Computed values

At the r²SCAN+SOC level, ZrPo (P63/mmc, #194) (remark: doubtful) shows a mean Fermi velocity of 3.546 10⁵ m/s.